DFT results

r2SCAN+rVV10 run on Cu₂SnTe₃(010) on a ZrSiO₄(100) substrate finished: minimum atom–atom distance between film and substrate = 1.97 Å, interface dipole Δ = -0.20 eV
r2SCAN+rVV10 run on Cu₃NbSe₄(100) on a BiOCl(001) substrate finished: minimum atom–atom distance between film and substrate = 2.37 Å
r2SCAN+rVV10 run on PrCd(110) on a BeF₂(011̄1) substrate, lattice match 2 finished: minimum atom–atom distance between film and substrate = 2.39 Å, interface dipole Δ = -0.904 eV
r2SCAN+rVV10 run on C2/m Ta2Te3(20-1) on Fm-3m RbCl(100) finished: minimum atom–atom distance between film and substrate = 3.60 Å, interface dipole Δ = 0.289 eV
r2SCAN+rVV10 run on RhSi(110) on a P(010) substrate finished: minimum atom–atom distance between film and substrate = 2.32 Å, interface dipole Δ = 0.48 eV
r2SCAN+rVV10 run on AuSn(101̄1) on an InSb(100) substrate finished: minimum atom–atom distance between film and substrate = 2.69 Å
r2SCAN+rVV10 run on Sr₂Nb₅O₉(001) on a CaO(100) substrate finished: minimum atom–atom distance between film and substrate = 2.25 Å, interface dipole Δ = 1.09 eV
r2SCAN+rVV10 run on TaS₂(0001) on a ScF₃(110) substrate finished: minimum atom–atom distance between film and substrate = 2.94 Å, interface dipole Δ = -0.939 eV
r2SCAN+rVV10 run on Bi₂Sn₂O₇(110) on a Cu₂GeS₃(010) substrate finished: minimum atom–atom distance between film and substrate = 1.78 Å
r2SCAN+rVV10 run on ZrNi₃(101̄0) on a PbSe(111) substrate, lattice match 2 finished: minimum atom–atom distance between film and substrate = 2.34 Å, interface dipole Δ = 0.374 eV
r2SCAN+rVV10 run on NbAu₂(112̄0) on a MgSe(100) substrate finished: minimum atom–atom distance between film and substrate = 2.74 Å, interface dipole Δ = 2.12 eV
r2SCAN+rVV10 run on NiAs(101̄1) on an InS(100) substrate finished: minimum atom–atom distance between film and substrate = 2.18 Å
r2SCAN+rVV10 run on Pt₃Ge₂(100) on a Ta₅B₆(010) substrate finished: minimum atom–atom distance between film and substrate = 2.04 Å
r2SCAN+rVV10 run on P-3m1 Sc2C(0001) on F-43m BAs(111)B finished: minimum atom–atom distance between film and substrate = 1.52 Å, interface dipole Δ = -0.393 eV
r2SCAN+rVV10 run on Fm-3m InTe(110) on F-43m DyNiSb(110) finished: minimum atom–atom distance between film and substrate = 2.66 Å, interface dipole Δ = 0.91 eV
r2SCAN+rVV10 run on NiGe(001) on a 4H SiC(112̄0) substrate finished: minimum atom–atom distance between film and substrate = 1.99 Å, interface dipole Δ = -0.12 eV